{"compound": "chalcopyrite magnesium silicon phosphide", "system": "-0.5% uniaxial strain along [100]", "method": "HSE", "average electron effective mass [m_e]": 0.34}
{"compound": "film of F-43m zinc telluride (110) on Pnma BaCu2Se2(001)", "method": "r2SCAN+rVV10", "ideal work of separation [J m-2]": 0.541, "shortest nearest-neighbor distance across the interface [Å]": 2.50, "interfacial dipole shift [eV]": -0.682}